Simulation summary

crystal, space group, theory, result
bixbyite indium oxide, #206, B3LYP, conventional cell volume (80 atoms) 1074 Å³; volume per atom 13.43 Å³
tetragonal MgCdY6Zn4, #123, PBEsol, unit cell volume (Z = 1) 277.8 Å³
trigonal Au5Cu4Bi, #156, PBEsol, unit cell volume 169.0 Å³; number of formula units Z 1
layered perovskite strontium pyroniobate, #36, PBEsol, cell volume (44 atoms) 604.2 Å³; volume per atom 13.73 Å³
orthorhombic Ni5Al, #59, SevenNet-0 (machine-learned potential), cell volume V 132.7 Å³; number of formula units Z 2
orthorhombic TiWGe2Si2, #22, PBEsol, cell volume 343.7 Å³; number of formula units Z 4
Sc3CoCu2Al3, P-62m, PBEsol, conventional cell volume (Z = 1) 143.6 Å³
zinc telluride, -, PBEsol, unit-cell volume 223.5 Å³; number of formula units Z 4
monoclinic Ta10W, #12, PBEsol, unit cell volume (Z = 2) 383.8 Å³; volume per atom 17.45 Å³
Li, Fm-3m, PBEsol, unit cell volume 80.71 Å³; number of atoms in the cell 4; volume per atom 20.18 Å³
orthorhombic MgZr3Ir2NiGa2, #38, PBEsol, cell volume V 302.2 Å³; number of atoms in the cell 18
Ti3CrFe4, Im-3m, PBEsol, unit cell volume 191.8 Å³; number of formula units Z 2
orthorhombic Pb7ZnTe8, #47, PET-OMAD-S (machine-learned potential), volume of the unit cell (16 atoms) 513.7 Å³; volume per atom 32.11 Å³
hexagonal Mn5Si3, P63/mcm, PBE0, conventional cell volume (16 atoms) 213.9 Å³
monoclinic TiV3Co4Si4, #6, PBEsol, unit-cell volume (Z = 1) 142.9 Å³
rhombohedral ferric hydroxide, #161, r²SCAN+rVV10, "unit-cell volume (hexagonal axes, Z = 6) 322.1 Å³"